First-principles data

Formula; Symmetry; Method; Total magnetization from a noncollinear calculation [μB per formula unit]
Cu2FeSc3O7; R3m; r2SCAN+U, by a search for non-collinear orders; 0.00